Formula; Symmetry; Method; Ba 5d contribution to N(EF) in states per eV per Ba atom; Ir 5d contribution to N(EF) in states per eV per Ir atom; Ga 4s contribution to N(EF) in states per eV per Ga atom; Ga 4p contribution to N(EF) in states per eV per Ga atom; As 4s contribution to N(EF) in states per eV per As atom; As 4p contribution to N(EF) in states per eV per As atom
GaIr2BaAs; I4mm; r2SCAN meta-GGA; 0.13; 0.21; 0.060; 0.13; 0.022; 0.17